| Formula | Symmetry | Functional | Result |
|---|---|---|---|
| KNa2Au3SbP | R3m | revPBE0 | cell volume (hexagonal axes) 630.0 Å³; number of atoms in the cell 24; volume per atom 26.25 Å³ |
| SrPdBi | Pnma | r2SCAN meta-GGA | unit cell volume (Z = 4) 317.6 Å³ |
| PdCoSr2N | P4/mmm | SG4 | cell volume (5 atoms) 98.46 Å³ |
| FeMo2Mn | F-43m | r2SCAN meta-GGA | unit cell volume 220.1 Å³; number of atoms in the cell 16 |
| Sn2HfS2Se4 | C2/m | HSE06+D3 | volume of the unit cell (18 atoms) 460.1 Å³ |
| CuCd2ScTe4 | Aem2 | r2SCAN meta-GGA | conventional cell volume (32 atoms) 1050 Å³; volume per atom 32.82 Å³ |
| SrZnS2O8 | P-3m1 | r2SCAN meta-GGA | conventional cell volume 158.9 Å³; number of atoms in the cell 12; volume per atom 13.24 Å³ |
| ordered Cd0.75Zn0.25Te | P3m1 | GGA-PBE | cell volume 276.6 Å³; number of atoms in the cell 8 |